Calculated properties

Task: estimate the r²SCAN+rVV10 result for AuSnS2 [R-3m, #166].
Answer: real part ε1 of the complex permittivity for 633 nm light 11 and ε″(633 nm) 4.6

Task: estimate the DFT-r2SCAN result for YPdAgIn [F-43m, #216].
Answer: real part ε1 of the complex permittivity for 633 nm light -8.2 and ε″(633 nm) 8.1

Task: estimate the DFT-r2SCAN result for La6Ag5Zn [Immm, #71].
Answer: real part ε1 of the complex permittivity for 633 nm light -3.6 and ε″(633 nm) 13

Task: estimate the DFT-r2SCAN result for NiPdAuZn [F-43m, #216].
Answer: real part ε1 of the complex permittivity for 633 nm light -0.97 and ε″(633 nm) 16

Task: estimate the DFT-r2SCAN result for Ir5In2B4 [Cm, #8].
Answer: real part ε1 of the complex permittivity for 633 nm light 10 and ε″(633 nm) 17

Task: estimate the r²SCAN+rVV10 result for YRhBi2 [P4/nmm, #129].
Answer: real part ε1 of the complex permittivity for 633 nm light -5.9 and ε″(633 nm) 13

Task: estimate the DFT-r2SCAN result for YRu4Sn6 [I-42m].
Answer: real part ε1 of the complex permittivity for 633 nm light 11 and ε″(633 nm) 15

Q: What does r²SCAN+rVV10 give for Sr3Y3MgTe8 [R-3m, #166]?
A: The real part ε1 of the complex permittivity for 633 nm light is 6.9 and the ε″(633 nm) is 0.54.